Computed values

Calculations on Pd3B deposited on c-BN (110) with r2SCAN yield an interfacial energy of 3.84 J/m^2. Calculations on Mo3Si on ZnO(10-10) with r2SCAN yield an interfacial energy of 1.72 J/m^2. With r2SCAN, we obtain for Lu deposited on GaAs (110) an interfacial energy of -2.81 J/m^2. With r2SCAN, we obtain for V3Sn deposited on diamond (111) an interfacial energy of 2.84 J/m^2. Calculations on Cd deposited on ZnSe (110) with r2SCAN yield an interfacial energy of 0.05 J/m^2. Calculations on MgAg on AlGaN2(0001) with r2SCAN yield an interfacial energy of 1.07 J/m^2. Calculations on Ru2Si deposited on Si (001), with segregated Li with r2SCAN yield an interfacial energy of -0.34 J/m^2. Calculations on WIr3 deposited on SiGe (001) with r2SCAN yield an interfacial energy of 0.54 J/m^2. Calculations on LaIr2 on 6H-SiC(000-1) with r2SCAN yield an interfacial energy of 1.27 J/m^2. With r2SCAN, we obtain for YPb2 deposited on SiGe (110) an interfacial energy of 0.25 J/m^2. Calculations on V deposited on GaN (000-1) with r2SCAN yield an interfacial energy of -1.10 J/m^2. With r2SCAN, we obtain for PtGa2 deposited on CdS (10-10) an interfacial energy of 0.67 J/m^2. Calculations on Nb2Se on Ge(111) with r2SCAN yield an interfacial energy of 0.20 J/m^2. Calculations on NbRh deposited on c-BN (110) with r2SCAN yield an interfacial energy of 3.59 J/m^2. Calculations on Hf deposited on BeTe (110) with r2SCAN yield an interfacial energy of 0.379 J/m^2. With r2SCAN, we obtain for Ni5Ga3 on ZnO(0001) an interfacial energy of 1.35 J/m^2. Calculations on TiRh3 deposited on F-terminated diamond (001) with r2SCAN yield an interfacial energy of -1.92 J/m^2. With r2SCAN, we obtain for TaB2 deposited on 3C-SiC (001) an interfacial energy of 1.14 J/m^2. With r2SCAN, we obtain for YAu deposited on AlGaN2 (000-1) an interfacial energy of 0.50 J/m^2. Calculations on Pt2Si deposited on Si (001), with segregated In with r2SCAN yield an interfacial energy of 0.65 J/m^2. With r2SCAN, we obtain for ScRu deposited on Ge (001) an interfacial energy of -0.27 J/m^2. With r2SCAN, we obtain for Ru2B3 deposited on AlN (10-10) an interfacial energy of 2.38 J/m^2. Calculations on ZrRh3 deposited on Ga2AsSb (001) with r2SCAN yield an interfacial energy of 0.24 J/m^2. With r2SCAN, we obtain for Ni2Ge deposited on CdSe (10-10) an interfacial energy of 1.05 J/m^2. With r2SCAN, we obtain for CoSi2 deposited on Ge (001) an interfacial energy of 1.49 J/m^2. Calculations on TaIr on H-terminated diamond(111) with r2SCAN yield an interfacial energy of 1.68 J/m^2. With r2SCAN, we obtain for YSb on ZnTe(001) an interfacial energy of -0.46 J/m^2. With r2SCAN, we obtain for BaSi6 deposited on 6H-SiC (0001) an interfacial energy of 1.16 J/m^2. With r2SCAN, we obtain for Ca2In deposited on 3C-SiC (110) an interfacial energy of 1.80 J/m^2. Calculations on ScGa2 deposited on Si (111) with r2SCAN yield an interfacial energy of 0.30 J/m^2. With r2SCAN, we obtain for MnSi deposited on Ge (110) an interfacial energy of 1.53 J/m^2. With r2SCAN, we obtain for Zr3Ga2 deposited on SiGe (001) an interfacial energy of -0.02 J/m^2.